Simulation summary

crystal  space group  case  theory  remark  result
AlSn2I3Cl4  P-3  -  HSE06+D3  -  formation energy from the elements -1.0 eV per atom
HgO₂  Pa-3  pressurized to 5 GPa  r2SCAN  without LO-TO splitting  top zone-centre optical mode 835 1/cm
Rb₂Ni₂PdS₄  Fmmm  -  HSE06  -  calculated smallest direct band-gap energy Eg,dir 2.43 eV; calculated electronic band gap Eg with SOC included 2.13 eV
Ba₂CePoO₆  R-3  -  r2SCAN  -  electron occupation of the 6p subshell per polonium atom 1.7; normalized first moment of the occupied Po 6p projected density of states about the VBM -4.90 eV; electron occupation of the 2p subshell per oxygen atom 5.0; normalized first moment of the occupied O 2p projected density of states about the VBM -2.60 eV